| compound | symmetry | system | method | remark | result |
|---|---|---|---|---|---|
| SnCuAg | No. 187 | - | SevenNet-0 (machine-learned potential) | without LO-TO splitting | top zone-centre optical mode 176 1/cm |
| Ca2Mg3Ni2 | C2/m | - | DFT-r2SCAN | - | unscreened Drude plasma energy 4.42 eV; minimum Drude plasma frequency over polarization directions 4.11 eV; lowest plasmon energy 10.35 eV; −ε′/ε″ (633 nm) 0.58; solar absorptance of an opaque sample 32 %; luminous transmittance of a 10 nm thick film 31 % |
| Co₂HfY | No. 123 | - | DFT-r2SCAN | - | intraband plasma frequency 4.60 eV; vF,rms 5.86 ×10⁵ m/s; product of resistivity and mean free path 13.9 ×10⁻¹⁶ Ω m²; minimum plasma energy ħω_p 4.59 eV; maximum plasma frequency 4.64 eV; ρ × λ (best axis) 13.8 ×10⁻¹⁶ Ω m² |
| GaMn₂ZnO₆ | No. 1 | for T = 600 K | r2SCAN+U | - | median phonon MFP for thermal transport 22 nm; median group velocity vg of the heat carriers 3.7 km/s; median heat-carrier lifetime 5.3 ps |